DFT results

* BiCaO3 in No. 146, free holes: r²SCAN with spin–orbit coupling (remark: The holes are so heavy that they may hop rather than move in bands, which the calculation assumes) S at carrier concentration 1e+18 cm⁻³ and T = 600 K 811 μV/K, S at carrier concentration 1e+19 cm⁻³ and T = 600 K 612 μV/K, S at carrier concentration 1e+20 cm⁻³ and T = 600 K 414 μV/K, S at carrier concentration 1e+21 cm⁻³ and T = 600 K 216 μV/K
* ZrHfMg in No. 107: DFT (r2SCAN) average Bader volume of Mg 10.6 Å³, average Bader volume of Hf 32.8 Å³, average Bader volume of Zr 25.7 Å³
* Al3PdBa2 in No. 194: DFT (r2SCAN) average Ba Bader charge 1.04 e, average Pd Bader charge -1.98 e, average Al Bader charge -0.04 e
* InBaAsO in No. 26: r²SCAN+rVV10 computed band-gap energy 0.6 eV
* ZrLi2GeSe4 in No. 10: DFT (r2SCAN) E_hull 40 meV atom⁻¹, cohesive energy (E_coh) 4.03 eV/atom, density 4.84 g/cm3
* AlGaZn3Se6 in No. 146, v_Ga center, under the most favorable growth conditions for the defect: r²SCAN with HSE06 band edges defect formation energy with EF halfway between the VBM and CBM 1.70 eV
* ScSeO3Cl in No. 62: r²SCAN+rVV10 shear modulus 28 GPa, Young's modulus E 73 GPa
* Ca2PdAuP2 in P-6m2: MACE-MPA-0 (machine-learned potential) B0 78 GPa
* bismuth platinate pyrochlore, (111) surface: DFT (r2SCAN) (remark: may be polar) surface formation energy 1.2 J/m^2
* barium manganese fluoride in No. 36: r²SCAN+U E_hull 0.0 meV atom⁻¹, density 4.66 g/cm3 [observed: density = 4.59 g/cm³]
* PtCoFe6 in No. 139, Cu_Pt center, 1 of 4 replaced: DFT (PBEsol) density of states N(E) averaged over approximately EF ± 0.4 eV 0.759 states/eV per atom, spin polarization near the Fermi level -26.48 %, cell spin magnetic moment 70.89 μ_B, maximum local spin moment 2.728 μ_B
* CaAuP in P63/mmc, (10-10) surface, ending in AuP over 2 Ca: DFT (r2SCAN) outward relaxation of surface Au atoms relative to the slab center -0.67 Å, outward relaxation of surface P atoms relative to the slab center -0.04 Å
* Nb5Ta4 in No. 164: DFT (r2SCAN) E_form 0.0 eV/atom
* In2PtSr in No. 63: DFT (r2SCAN) bulk resistivity times mean free path along the axis where the product is largest 26.6 ×10⁻¹⁶ Ω m²
* Fe7Ca2O11 in No. 12, (001) surface: r²SCAN+rVV10 surface formation energy 1.6 J/m^2
* neodymium sulfate in No. 15: DFT (r2SCAN) (remark: 4f levels left out) computed derivative of the smallest direct gap with respect to ln V -3.05 eV, modulus of hydrostatic compression 61.1 GPa
* Tl2TeI6 in No. 14: r²SCAN+rVV10 Tl 6s electron count per atom (filled states) 2.0, occupied Tl 6s band centre relative to the VBM -3.90 eV, Tl 6p electron count per atom (filled states) 1.0, Te 5s electron count per atom (filled states) 2.0, occupied Te 5s band centre relative to the VBM -11.42 eV, Te 5p electron count per atom (filled states) 3.2
* Cr4MoTi in No. 216: DFT (r2SCAN) PDOS(EF) of titanium 3d orbitals per eV per atom of Ti 0.92, PDOS(EF) of molybdenum 4d orbitals per eV per atom of Mo 0.77, PDOS(EF) of chromium 3d orbitals per eV per atom of Cr 0.93
* Fm-3m RbBr(110) on F-43m GaAs(110): r²SCAN+rVV10 ideal work of separation (W_sep) 0.28 J/m^2, shortest nearest-neighbour distance across the interface 2.56 Å, interface dipole Δ -2.14 eV
* BaAsF10B in No. 62: DFT (r2SCAN) Vzz at the Ba nucleus 5.87 ×10²¹ V/m², asymmetry parameter of the electric field gradient at Ba 0.80, Ba quadrupolar coupling magnitude 33.5 MHz, highest Ba NQR frequency 18.5 MHz, Vzz at the B nucleus -0.037 ×10²¹ V/m², asymmetry parameter of the electric field gradient at B 0.89
* silver aluminum telluride in No. 122, Sn_Te center, 1 of 16 replaced: DFT (r2SCAN) ΔE_sub 2.3 eV
* ZrP2O6F2 in No. 164, atomically thin sheet, 3 layers thick: r²SCAN+D3(BJ) cleavage energy 0.3 J/m^2
* Al5C3N in P63/mmc, C on N's site: DD-RSH-CAM (remark: further charges may be stable) charge-state transition level (0/1-) referenced to the VBM 0.70 eV, charge-state transition level (0/1-) under the CBM 1.87 eV
* Tl2KCsCl4 in No. 10: r²SCAN+rVV10 valence-band separation Ev1 − Ev2 0.62 eV